DFT results

At the r2SCAN+rVV10 level, LaLuSe₃ (Cmcm) shows a cell volume of 530.2 Å³ and a number of formula units Z of 4.
At the r2SCAN+U level, BaMnTaO₅ (Pbam) shows a unit cell volume of 463.4 Å³ and a number of atoms in the cell of 32.
According to r2SCAN, VNi₂ (I4/mmm) has a unit cell volume of 67.72 Å³ and a number of atoms in the cell of 6.
According to optB88-vdW, Sn₂TeSe (P4/mmm) has a volume of the unit cell (4 atoms) of 122.0 Å³ and a volume per atom of 30.51 Å³.
According to r2SCAN, Sr₃LaAl₈ (P3m1) has a volume of the unit cell (Z = 1) of 280.0 Å³.
At the r2SCAN level, PdPt₇Bi₂P₂ (I4/mmm) shows a unit cell volume of 451.2 Å³ and a number of atoms in the cell of 24.
According to r2SCAN, ZrTi₂PdSi₄ (Pmmm) has a cell volume V (Z = 1) of 121.5 Å³.
At the HSEsol level, Al₂Se₃ (Cmc2₁) shows a unit cell volume of 462.2 Å³ and a number of formula units Z of 4.
At the r2SCAN level, BaRhSb₂ (Cmcm) shows a conventional cell volume (16 atoms) of 439.0 Å³ and a volume per atom of 27.44 Å³.
According to PBEsol, Ag₂CoAl₃ (P4/mmm) has a unit cell volume of 86.09 Å³, a number of formula units Z of 1 and a volume per atom of 14.35 Å³.
At the r2SCAN+rVV10 level, BiSI (P3m1) shows a conventional cell volume (6 atoms) of 196.0 Å³.
According to Stillinger-Weber (force field), cinnabar CdTe has a unit cell volume of 195.0 Å³ and a number of atoms in the cell of 6.